Computed values

At the r2SCAN level, Sr2Rh3PtSn4 (space group P-4m2) shows a resistivity times mean free path along worst axis of 37.7 ×10⁻¹⁶ Ω m².

According to r2SCAN, the strontium rhodium germanide Sr2Rh2Ge (space group No. 43) has a resistivity times mean free path along worst axis of 51.8 ×10⁻¹⁶ Ω m².

At the r2SCAN level, Mn6Co5Ru (space group Immm) shows a resistivity times mean free path along worst axis of 15.4 ×10⁻¹⁶ Ω m² and a spin polarisation of current of 33 %.

At the r2SCAN level, Sr3Cu2Au4 (space group C2/m) shows a resistivity times mean free path along worst axis of 27.5 ×10⁻¹⁶ Ω m².

According to r2SCAN, intermetallic Y3Mg3Zn2Al (space group No. 189) has a resistivity times mean free path along worst axis of 26.7 ×10⁻¹⁶ Ω m².

At the r2SCAN level, Ni5Sn3 (space group C2/c) shows a resistivity times mean free path along worst axis of 16.4 ×10⁻¹⁶ Ω m².

At the r2SCAN level, YRh3Sn2 (space group P6mm) shows a resistivity times mean free path along worst axis of 38.9 ×10⁻¹⁶ Ω m².

At the r2SCAN level, intermetallic La2Cu4ZnSn (space group No. 164) shows a resistivity times mean free path along worst axis of 26.8 ×10⁻¹⁶ Ω m².

According to r2SCAN, the magnesium rhodium indium silicide Mg2Rh5InSi2 (space group No. 127) has a resistivity times mean free path along worst axis of 54.3 ×10⁻¹⁶ Ω m².

According to r2SCAN, Co12Zn2P7 (space group P-6) has a resistivity times mean free path along worst axis of 52.3 ×10⁻¹⁶ Ω m² and a spin polarisation of current of 51 %.

According to r2SCAN, the scandium zirconium tin carbide ScZrSnC (space group No. 186) has a resistivity times mean free path along worst axis of 291 ×10⁻¹⁶ Ω m².

At the r2SCAN+rVV10 level, intermetallic Ba2ZnBi5 (space group No. 107) shows a resistivity times mean free path along worst axis of 29.9 ×10⁻¹⁶ Ω m².